formula & symmetry & case & theory & remark & surface energy [J/m²] \\
\hline
KIBr$_{2}$ & R$\bar{3}$m & (11$\bar{2}$0)-oriented surface, d$_{slab}$ = 7.9 Å & GGA-PBEsol & - & 0.08 \\
Sr$_{2}$NiUO$_{6}$ & P2$_{1}$/c & (111)-oriented surface & r2SCAN+U & - & 1.09 \\
VNbO$_{4}$ & Cmm2 & (100)-oriented surface, d$_{slab}$ = 13.1 Å & HSE & doubtful: it includes the strain energy of another functional's geometry & 0.81 \\
Ti$_{2}$CoPd$_{5}$ & Cmcm & (110)-oriented surface & GGA-PBEsol & - & 2.16 \\
Ca$_{4}$P$_{2}$Te & I$\bar{4}$2d & (100)-oriented surface, terminated by a half layer of Te over 2 Ca & r2SCAN+rVV10 & - & 0.84 \\
W$_{5}$Ge$_{3}$ & I4/mcm & (112)-oriented surface & r²SCAN & - & 1.59 \\
G-lanthanum pyrosilicate & P2$_{1}$/c & (101)-oriented surface & r²SCAN & - & 0.99 \\
La$_{2}$Sc$_{2}$Bi$_{2}$P & I4/mmm & (100)-oriented surface, d$_{slab}$ = 7.3 Å & GGA-PBEsol & - & 0.89 \\
HoHfB$_{4}$ & P6/mmm & (11$\bar{2}$4)-oriented surface & r²SCAN & - & 2.76 \\
double perovskite Sr$_{2}$MgReO$_{6}$ & - & (101)-oriented surface, terminated by a half layer of Mg over O & r²SCAN & - & 1.28 \\
TaWO$_{5}$ & C2/c & (11$\bar{1}$)-oriented surface, terminated by a half layer of W over O & r2SCAN+U & - & 0.92 \\
α-MoSi2 & I4/mmm & (101) surface & GGA-PBEsol & - & 2.51 \\